DFT results

tetragonal WTi<sub>4</sub> (I4/m) by r²SCAN → unit cell volume 169.2 Å³, number of formula units Z 2
La2Zn2Ga (C2/m) by r²SCAN → unit cell volume (Z = 4) 489.4 Å³
orthorhombic Al<sub>2</sub>B<sub>3</sub>N<sub>5</sub> (Imm2) by PET-OMAD-S (machine-learned potential) → unit cell volume (20 atoms) 151.2 Å³
monoclinic Mo<sub>6</sub>C<sub>5</sub> (C2/m) by GGA-PBE → unit cell volume (Z = 2) 250.1 Å³, volume per atom 11.37 Å³
orthorhombic NbZr<sub>2</sub>Sb (Ama2) by SevenNet-0 (machine-learned potential) → unit cell volume (Z = 4) 337.9 Å³
tetragonal PtTa (P4/nmm) by rMS-RPBEl → unit cell volume (4 atoms) 66.05 Å³
tetragonal Cd<sub>8</sub>Ni (I4/mmm) by GGA-PBEsol → unit cell volume (Z = 2) 344.8 Å³
monoclinic WNbO<sub>4</sub> (P2<sub>1</sub>/c) by GGA-PBE → unit cell volume (Z = 2) 128.7 Å³
trigonal Ga<sub>2</sub>Ni<sub>3</sub>Mn (P-3m1) by PET-OMat-S (machine-learned potential) → unit cell volume 73.49 Å³, number of formula units Z 1
hexagonal AuMgSc (P-62m) by r²SCAN → unit cell volume (9 atoms) 180.7 Å³
monoclinic Al<sub>4</sub>BaO<sub>7</sub> (C2/c) by r²SCAN → unit cell volume (48 atoms) 663.4 Å³, volume per atom 13.82 Å³
trigonal TaZrSe<sub>4</sub> (P-3m1) by PBE+D3(BJ) → unit cell volume (Z = 1) 134.8 Å³
hexagonal MoNi (P-6m2) by WC → unit cell volume (Z = 1) 26.22 Å³
rhombohedral TiBaO<sub>3</sub> (R-3m) by r²SCAN → unit cell volume (hexagonal axes) 808.8 Å³, number of atoms in the cell 60
Cu8In7VSe8S8 (C2) by r²SCANh → unit cell volume (64 atoms) 1437 Å³
Pb3Zn3Te4Se2 (P1) by r²SCAN+rVV10 → unit cell volume (Z = 1) 389.4 Å³
monoclinic InBGa<sub>4</sub>Al<sub>6</sub>Sb<sub>12</sub> (Cm) by GGA-PBEsol → unit cell volume (48 atoms) 1359 Å³
orthorhombic Hf<sub>2</sub>Te<sub>2</sub>H<sub>3</sub>F (Fmmm) by PET-MAD-S 1.6 (machine-learned potential) → unit cell volume 706.8 Å³, number of formula units Z 4, volume per atom 22.09 Å³
B20 AlPt (P2<sub>1</sub>3) by PET-OMAD-S (machine-learned potential) → unit cell volume 115.2 Å³, number of atoms in the cell 8
Rb2TlBiF6 (P21/c) by r²SCAN → unit cell volume 430.6 Å³, number of atoms in the cell 20
trigonal Bi<sub>2</sub>Ca<sub>2</sub>TeCl<sub>5</sub> (P-3m1) by r²SCAN+rVV10 → unit cell volume (20 atoms) 601.4 Å³
La2Ni2GaAs (P-6m2) by HSEsol → unit cell volume 122.7 Å³, number of formula units Z 1, volume per atom 20.45 Å³
trigonal Bi<sub>2</sub>CdSb<sub>2</sub>Te<sub>7</sub> (P3m1) by rev-vdW-DF2 → unit cell volume 392.6 Å³, number of atoms in the cell 12, volume per atom 32.72 Å³
hexagonal close-packed Y by AM05 → unit cell volume (2 atoms) 63.12 Å³